Calculated properties

crystal & symmetry & functional & result \\
\hline
aluminium (Al) & - & r2SCAN & volume of the unit cell 63.36 Å³; number of atoms in the cell 4 \\
triclinic C4H8N3O4P & P1 & rVV10 & unit cell volume 186.1 Å³; number of atoms in the cell 20 \\
Ti2AlN & P63/mmc & PET-OMat-S (machine-learned potential) & unit-cell volume (8 atoms) 106.1 Å³ \\
hexagonal InGeP & P63mc & PET-MAD-S 1.6 (machine-learned potential) & cell volume 133.2 Å³; number of atoms in the cell 6 \\